r2SCAN+rVV10 predicts that YOBr (P4/nmm) has a shear elastic modulus of 29.8 GPa, a modulus of elasticity of 71.9 GPa, a lateral contraction ratio ν of 0.21, a theoretical density of 5.08 g/cm^3, a hydrostatic bulk modulus of 27.1 GPa and a universal anisotropy factor AU of 3.7. DFT (r2SCAN) predicts that LaMg6Ga2 (P4/mmm) has a ħω_p of 4.77 eV, a r.m.s. Fermi speed of 7.59 ×10⁵ m/s, a ρ·λ of 17.3 ×10⁻¹⁶ Ω m², a smallest principal plasma frequency of 4.76 eV, a Drude plasma energy (maximum over directions) of 4.81 eV and a resistivity × MFP along the best axis of 17.0 ×10⁻¹⁶ Ω m². hybrid DFT (HSE06) predicts that Rb4PbPa3O12 (Im-3m) has a largest magnitude of the magnetisation integrated over one O-centred atomic sphere of 0.12 μB. DFT (r2SCAN) gives rhombohedral Ga2AgPdSc4 (No. 166) (remark: metallic, and in good metals electrons carry most of the heat) a Pugh's ratio B/G of 2.95, a longitudinal sound velocity of 4.86 km s⁻¹, a vt of 2.35 km s⁻¹, a mean sound speed of 2.64 km s⁻¹, a Debye temperature of 295 K and a κL,min of 0.75 W m⁻¹ K⁻¹. PBEsol+SOC predicts that hexagonal WMnP2 (No. 194) has a calculated VBM–CBM gap of 0.00 eV. r2SCAN+rVV10 shifted to the HSE06 gap predicts that monoclinic InBeRbBr4 (No. 11) has a refractive index n at 589 nm for polarisation normal to (100) of 1.95, a refractive index for 589 nm light polarised parallel to the b-axis of 1.98 and a c-axis refractive index at 589 nm of 1.99. DFT (r2SCAN) gives the (100) surface of Sr2Ta2O7 (Cmcm) (ending in Sr2Ta2O7 over Sr2Ta2O7) a surface energy per unit area of 1.27 J/m2. r2SCAN+rVV10 gives orthorhombic PtSe2 (No. 61) an electron effective mass of 0.54 m₀. DFT (r2SCAN) predicts that tetragonal Au2CaGe2 (No. 139) has an unscreened Drude ħω_p of 6.38 eV, a minimum unscreened ħω_p over polarizations of 4.81 eV, a lowest plasmon excitation energy of 13.34 eV, a −ε1/ε2 at 633 nm of 0.84 and a solar absorptance of an opaque sample of 34 %. DFT (r2SCAN) gives Ca13Pd2 (P-1) a ħω_p of 2.68 eV, a r.m.s. Fermi speed of 3.36 ×10⁵ m/s, a ρ·λ of 25.1 ×10⁻¹⁶ Ω m², a smallest principal plasma frequency of 2.63 eV, a Drude plasma energy (maximum over directions) of 2.73 eV and a resistivity × MFP along the best axis of 24.1 ×10⁻¹⁶ Ω m². r2SCAN+rVV10 gives WMo2Se4S2 (P3m1) a total-energy difference E(nonpolar reference) − E(polar) of 87.3 meV/atom. r2SCAN+rVV10 predicts that Co2Al9 (011) (P21/c)/calcium chromate (110) (I41/amd) has a d_min (film–substrate) of 1.74 Å and an interface dipole of -1.07 eV.